trippkeite copper(II) metaarsenite was studied in r²SCAN+U+rVV10, where its unit cell volume (28 atoms) equals 402.4 Å³.
Within DFT-PBEsol, silicon dioxide in P1 (remark: doubtful: it relaxed to a cell whose proportions differ from the given one's by over 8%) is found to have a unit cell volume of 206.4 Å³, a number of formula units Z of 4 and a volume per atom of 17.20 Å³.